DFT results

We ran MS2 on Nb5Ge3 (I4/mcm) and found that its net moment per formula unit is 0.00 μB.
We ran DFT-LDA on Ca₂O₆PtRu (C2/m, No. 12) (remark: other calculations of this phase find no net moment) and found that its net moment per formula unit is 1.4 μB.
We ran r2SCAN meta-GGA on FeGaNbRu (F-43m, No. 216) and found that its net moment per formula unit is 0.00 μB.
We ran r²SCAN+rVV10 on AlF₇Ga₂ (Cmcm, No. 63) and found that its net moment per formula unit is 0.00 μB.
When FeRu₅Si₄ (P4/mmm, No. 123) is calculated with DFT-LDA (remark: not the ground state), the net moment per formula unit is 3.41 μB.
When N₂Po₃Y₄ (C2/m, No. 12) is calculated with r2SCAN meta-GGA, the net moment per formula unit is 0.00 μB.
When BaSrAl2O5 (P4/mmm) is calculated with r2SCAN meta-GGA, the net moment per formula unit is 0.00 μB.
When CrHf₂N₃ (Immm, No. 71) is calculated with HSE06 hybrid DFT (remark: another spin order may be lower), the net moment per formula unit is 2.88 μB.
When BiNiO₃ (R3m, No. 160) is calculated with optB88-vdW, the net moment per formula unit is 0.26 μB.
When GePtRh (F-43m, No. 216) is calculated with r2SCAN meta-GGA, the net moment per formula unit is 0.00 μB.
When MoO₄W (P2₁, No. 4) is calculated with HSEsol, the net moment per formula unit is 0.00 μB.
When Cl₄K₂Mn (I4/mmm, No. 139) is calculated with r²SCAN+U, the net moment per formula unit is 0.00 μB.
When Cu4GeO4 (C2/m) is calculated with r2SCAN meta-GGA (remark: the magnetic order is undecided), the net moment per formula unit is 1.0 μB.
When Mn₄PtRh (F-43m, No. 216) is calculated with r2SCAN meta-GGA (remark: not the ground state), the net moment per formula unit is 6.63 μB.
We ran r2SCAN meta-GGA on GeRuSc (P-62m, No. 189) and found that its net moment per formula unit is 0.00 μB.
We ran r2SCAN meta-GGA on Fe₂O₆U (P-31m, No. 162) and found that its net moment per formula unit is 0.00 μB.
We ran r2SCAN meta-GGA on BePTi (Pnma, No. 62) and found that its net moment per formula unit is 0.00 μB.
When CdF₈Sb₂ (C2/m, No. 12) is calculated with optB86b-vdW, the net moment per formula unit is 0.00 μB.
We ran r²SCAN+rVV10 on NaMn3Cl8 (C2/m) (remark: the magnetic order is undecided) and found that its net moment per formula unit is 5.83 μB.
When Ca₃Li₃P₂Sb (P-62m, No. 189) is calculated with DFT (PBE), the net moment per formula unit is 0.00 μB.
When Co₄Rh₁₀Si₁₀Sr₅ (Fmmm, No. 69) is calculated with DFT (PBE), the net moment per formula unit is 0.00 μB.
When monazite-type CaO₄S is calculated with r²SCAN+rVV10, the net moment per formula unit is 0.00 μB.
We ran DFT (PBE) on Co₃Fe₃NiPd₂ (P31m, No. 157) (remark: another spin order may be lower) and found that its net moment per formula unit is 14.22 μB.
When CdCuGeLiS₄ (Pc, No. 7) is calculated with r2SCAN meta-GGA, the net moment per formula unit is 0.00 μB.